GeSi₃ in P4̄m2, tetragonal was studied in Tersoff (force field), where its unit cell volume equals 82.56 Å³ and its number of formula units Z equals 1.
Zr₂MoNi in P4/mmm, tetragonal was studied in r2SCAN, where its unit cell volume (Z = 1) equals 69.92 Å³ and its volume per atom equals 17.48 Å³.
Within r2SCAN-L, marcasite-type OsP₂ in Pnnm, orthorhombic is found to have a unit cell volume (Z = 2) of 89.76 Å³.
Ba3Ru2O7 in I4/mmm was studied in r2SCAN, where its unit cell volume equals 345.8 Å³, its number of formula units Z equals 2 and its volume per atom equals 14.41 Å³.
Within r2SCAN, Sr₄TaO₆ in R3̄c, rhombohedral is found to have a unit cell volume (hexagonal axes) of 1016 Å³ and a number of atoms in the cell of 66.
LiCdInSe₃ in Cm, monoclinic was studied in r2SCAN, where its unit cell volume equals 325.1 Å³, its number of atoms in the cell equals 12 and its volume per atom equals 27.09 Å³.
Mg₂Sc₆NO in Fm3̄m, cubic was studied in AM05, where its unit cell volume equals 715.6 Å³ and its number of formula units Z equals 4.
La(CO3)F in P-62m was studied in r2SCAN, where its unit cell volume (Z = 3) equals 224.3 Å³.
Ba₃RhNbO₇ in I4mm, tetragonal was studied in MACE-MPA-0 (machine-learned potential), where its unit cell volume (24 atoms) equals 374.4 Å³.
CaHgF3 in R3c was studied in PBE, where its unit cell volume (hexagonal axes, 30 atoms) equals 528.8 Å³ and its volume per atom equals 17.63 Å³.
MgCdSe₂ in I4̄2d, tetragonal was studied in PBEsol, where its unit cell volume equals 434.3 Å³ and its number of atoms in the cell equals 16.
Within r2SCAN+rVV10, FeVI in P3̄m1, trigonal is found to have a unit cell volume of 131.9 Å³ and a number of formula units Z of 2.
spinel CdAl₂Se₄ was studied in LDA, where its unit cell volume equals 1250 Å³ and its number of formula units Z equals 8.
Within r2SCAN, TaIrAl₂ in Fm3̄m, cubic is found to have a unit cell volume (16 atoms) of 240.2 Å³ and a volume per atom of 15.01 Å³.
Cu2TeSe3 in Cc was studied in r2SCAN, where its unit cell volume equals 559.7 Å³ and its number of formula units Z equals 4.
Ta₂Co₁₂AlGa in I4/mmm, tetragonal was studied in PBEsol, where its unit cell volume equals 361.5 Å³ and its number of formula units Z equals 2.
Within r2SCAN+U, LiMnGaF7 in P-1 is found to have a unit cell volume (20 atoms) of 218.2 Å³ and a volume per atom of 10.91 Å³.
Ag in Fm-3m was studied in GFN1-xTB (tight binding), where its unit cell volume (4 atoms) equals 75.61 Å³ and its volume per atom equals 18.90 Å³.
In₃GaO₆ in R3, rhombohedral was studied in PBEsol, where its unit cell volume (hexagonal axes) equals 357.3 Å³ and its number of formula units Z equals 3.
W₂CoPd₂Si₄ in P3m1, trigonal was studied in LDA, where its unit cell volume (9 atoms) equals 131.4 Å³.
Mn₂SiO₄ in I4̄2m, tetragonal was studied in LDA (remark: not the ground state), where its unit cell volume (14 atoms) equals 181.6 Å³.
Mg₂HfZn₃ in P4/mmm, tetragonal was studied in LDA, where its unit cell volume equals 96.76 Å³ and its number of atoms in the cell equals 6.
CrB₄ in Pnnm, orthorhombic was studied in PBEsol, where its unit cell volume (10 atoms) equals 72.23 Å³.
Within PBEsol+D3(BJ), LiOH in P4/nmm, tetragonal is found to have a unit cell volume of 47.69 Å³ and a number of formula units Z of 2.